Computed values

formula & symmetry & case & expt. & theory & calculated bandgap energy [eV] \\
\hline
α-SnS & Pnma & -3.6% (010) biaxial strain, out-of-plane dimension fixed & unstrained SnS (orthorhombic, Pnma): band gap 1.08 eV & r2SCAN meta-GGA & 0.92 \\
Ag-Au-Bi compound Ag$_{9}$Au$_{17}$Bi & Imm2 & - & - & r2SCAN meta-GGA & 0.00 \\